{"formula": "orthorhombic C2H8B2F6LiNO", "sg": "Cmcm", "xc": "r2SCAN and r2SCAN+rVV10", "highest polar LO phonon frequency [1/cm]": 3725}
{"formula": "monoclinic TiAsO4F", "sg": "C2/c", "xc": "DFT-r2SCAN", "highest polar LO phonon frequency [1/cm]": 990}
{"formula": "trigonal Sc2TeO6", "sg": "P321", "xc": "DFT-r2SCAN", "highest polar LO phonon frequency [1/cm]": 795}
{"formula": "Sr4LaMn5O13", "sg": "Pm", "xc": "r2SCAN+U and HSE06", "highest polar LO phonon frequency [1/cm]": 768}
{"formula": "cubic AgMgP", "sg": "F-43m", "xc": "DFT-r2SCAN", "highest polar LO phonon frequency [1/cm]": 328}
{"formula": "trigonal WAl2O6", "sg": "P-31m", "xc": "DFT-r2SCAN", "highest polar LO phonon frequency [1/cm]": 859}
{"formula": "rhombohedral AlFeLa2O6", "sg": "R-3", "xc": "r2SCAN+U and HSE06", "highest polar LO phonon frequency [1/cm]": 706}
{"formula": "monoclinic BaBOF3", "sg": "P2_1/c", "xc": "DFT-r2SCAN", "highest polar LO phonon frequency [1/cm]": 1236}
{"formula": "monoclinic RhSbP", "sg": "P2_1/c", "xc": "DFT-r2SCAN", "highest polar LO phonon frequency [1/cm]": 405}
{"formula": "orthorhombic Y4SrBaO8", "sg": "Pmc2_1", "xc": "DFT-r2SCAN", "highest polar LO phonon frequency [1/cm]": 632}
{"formula": "trigonal Hf5K4O12", "sg": "P-3m1", "xc": "DFT-r2SCAN", "highest polar LO phonon frequency [1/cm]": 855}
{"formula": "orthorhombic PbBaSi2O6", "sg": "Cmcm", "xc": "DFT-r2SCAN", "highest polar LO phonon frequency [1/cm]": 1160}
{"formula": "MgCdSe2", "sg": "P-4m2", "xc": "r2SCAN and r2SCAN+rVV10", "highest polar LO phonon frequency [1/cm]": 323}
{"formula": "orthorhombic NiK2P2", "sg": "Cmcm", "xc": "DFT-r2SCAN", "highest polar LO phonon frequency [1/cm]": 485}
{"formula": "orthorhombic ZrMgN2", "sg": "Pnma", "xc": "DFT-r2SCAN", "highest polar LO phonon frequency [1/cm]": 769}
{"formula": "trigonal BaSb2O6", "sg": "P-31m", "xc": "DFT-r2SCAN", "highest polar LO phonon frequency [1/cm]": 681}